{"compound": "orthorhombic K2PdS2", "space_group": "Cmc21, #36", "method": "HSE", "formation energy [eV atom⁻¹]": -1.04}
{"compound": "hexagonal Be9O6N2", "space_group": "P63/mmc, #194", "method": "GGA-PBEsol", "formation energy [eV atom⁻¹]": -2.29}
{"compound": "tetragonal Ba2MgAu4Sn3", "space_group": "P-4m2, #115", "method": "r²SCAN", "formation energy [eV atom⁻¹]": -0.67}
{"compound": "tetragonal Cs2PdSe8", "space_group": "I41/acd, #142", "method": "r2SCAN+D3", "formation energy [eV atom⁻¹]": -0.57}
{"compound": "monoclinic Na2CuF6", "space_group": "P21/c, #14", "method": "r²SCAN", "formation energy [eV atom⁻¹]": -2.12}
{"compound": "InGa2AlAs4", "space_group": "Amm2", "method": "LDA", "formation energy [eV atom⁻¹]": -0.33}
{"compound": "Ag4SF2", "space_group": "I4/mmm", "method": "LDA", "formation energy [eV atom⁻¹]": -0.57}
{"compound": "tetragonal CaYMg2", "space_group": "P4/mmm, #123", "method": "r²SCAN", "formation energy [eV atom⁻¹]": -0.09}
{"compound": "tetragonal HfMo2VC4", "space_group": "P4/mmm, #123", "method": "HSE", "remark": "doubtful: it includes the strain energy of another functional's geometry", "formation energy [eV atom⁻¹]": -0.24}
{"compound": "monoclinic Fe3Pd8", "space_group": "C2/m, #12", "method": "r²SCAN", "formation energy [eV atom⁻¹]": -0.15}
{"compound": "hexagonal MgTa3S6", "space_group": "P6322, #182", "method": "r²SCAN", "formation energy [eV atom⁻¹]": -1.38}
{"compound": "monoclinic Sc3AsTe2", "space_group": "C2/m, #12", "method": "r²SCAN", "formation energy [eV atom⁻¹]": -1.44}